Computed values

compound; space group; method; remark; result
MgCrO4; C2/m; HSE06; -; total magnetic moment 0.00 μB per formula unit
Ga1 Ge1; Cmcm; r²SCAN; -; magnetic moment per formula unit 0.00 μB
SrCaScIrO6; F-43m; PBE; -; total spin moment 0.00 μB per formula unit
Al1 Ge6 Si1 Ti4; I-4m2; r²SCAN; -; total magnetic moment 0.00 μB/formula unit
Co2 Ni3 Pt4; C2/m; r²SCAN; -; total spin moment 7.87 μB/formula unit
Ga1 In1 P2; Pmn2_1; HSE06; -; total magnetic moment 0.00 μB per formula unit
Cd1 Na2 S2; P3m1; r2SCAN+rVV10; -; total magnetic moment 0.00 μB per formula unit
Al4 Nb3 O14; P-1; r²SCAN; -; magnetic moment 0.00 μB per formula unit
K1 Pd6 Se2; P4/mmm; r²SCAN; -; magnetic moment 0.00 μB per formula unit
Au1 Be1 Ga1 Nb5; Fmmm; r²SCAN; -; magnetic moment per formula unit 0.00 μB
Cs2 I6 Li1 Sc1; P-3m1; r2SCAN+rVV10; -; magnetic moment per formula unit 0.00 μB
crednerite (CuMnO2); -; RPBE; in its own antiferromagnetic order; total spin moment per formula unit 0.00 μB
monoclinic FeNbO4; P2/c; r²SCAN; -; total magnetic moment 0.00 μB per formula unit
Hf1 Si2 Zn1; C2/m; r²SCAN; -; net moment per formula unit 0.00 μB
Cd1 Li2 O4 Si1; I-42m; r²SCAN; -; total magnetic moment 0.00 μB per formula unit
Br8 Tl6 V1; Fm-3m; r2SCAN+U+rVV10; -; total spin moment 0.00 μB/formula unit